Simulation summary

We ran vdW-DF-cx on RuAsSe in Pc, No. 7 and found that its computed E_g^dir is 1.04 eV.

We ran r2SCAN on TlVO3 in Pbcm, No. 57 and found that its computed E_g^dir is 3.15 eV and its computed E_gap with SO coupling is 3.07 eV.

When KH in Fm-3m is calculated with PBE+D3, the computed E_g^dir is 3.44 eV.

When Cs2TcCl5F in I4mm, No. 107 is calculated with HSE06, the computed E_g^dir is 3.43 eV.